Computed values

Task: estimate the GGA-PBEsol result for Ag2CoSn (P63/mmc).
Answer: lowest zone-center optical phonon frequency (negative if imaginary) -41.61 1/cm

Q: What does GGA-PBEsol give for In4GaPAs4 (R3m) (+1.5% biaxial strain in the (0001) plane)?
A: The lowest zone-center optical phonon frequency (negative if imaginary) is 32.98 1/cm.

Q: What does GGA-PBEsol give for Nb4W2CoAl (R-3m)?
A: The lowest zone-center optical phonon frequency (negative if imaginary) is 102.1 1/cm.

Q: What does PET-OMAD-S (machine-learned potential) give for SrPdSb (P-6m2) (+2% uniaxial strain parallel to [1-100])?
A: The lowest zone-center optical phonon frequency (negative if imaginary) is 74.06 1/cm.